DFT-r2SCAN predicts that HfNi₅ (space group F4̄3m, cubic) has a cell volume (Z = 4) of 289.9 Å³.
DFT-HSE06 predicts that NaAgCd4Ga2Se8 (space group Pm) has a cell volume of 442.3 Å³ and a number of atoms in the cell of 16.